When β-tin(IV) nitride is calculated with PBEsol+D3(BJ), the unit cell volume is 233.1 Å³ and the number of atoms in the cell is 14.
We ran HSE on HfZr₂NbN₄ (P3m1, #156) and found that its unit cell volume is 91.29 Å³ and its number of formula units Z is 1.
We ran r²SCAN on WAl4 (Cm) and found that its unit cell volume is 475.5 Å³ and its number of formula units Z is 6.
When indium(III) arsenide is calculated with PBEsol, at 300 K with vibrations, on the crystal relaxed again in that, the unit cell volume (Z = 4) is 226.8 Å³ and the volume per atom is 28.35 Å³.
We ran GGA-PBE on fcc chromium dihydride and found that its unit cell volume (Z = 4) is 71.16 Å³.
When Pt2Be (I4/mcm) is calculated with GGA-PBE, the unit cell volume is 155.3 Å³, the number of formula units Z is 4 and the volume per atom is 12.94 Å³.
We ran r²SCAN on YMgB₆ (Cmmm, #65) and found that its unit cell volume (32 atoms) is 332.5 Å³.
When YMoB₄ (Pbam, #55) is calculated with HSE, the unit cell volume is 250.8 Å³ and the number of atoms in the cell is 24.
We ran MACE-MPA-0 (machine-learned potential) on HfTaN₂ (P3̄m1, #164) and found that its unit cell volume (Z = 1) is 45.56 Å³.
When calcium fluoride (P6₃/mmc, #194) is calculated with HSE, the unit cell volume (Z = 2) is 74.88 Å³.
We ran r2SCAN+rVV10 on Cs₂PbGeBr₆ (P4mm, #99) and found that its unit cell volume is 373.8 Å³ and its number of formula units Z is 1.
When C₁₄H₄N₄O₂S₂ (P2₁/c, #14) is calculated with r2SCAN+rVV10, the unit cell volume is 571.5 Å³ and the number of formula units Z is 2.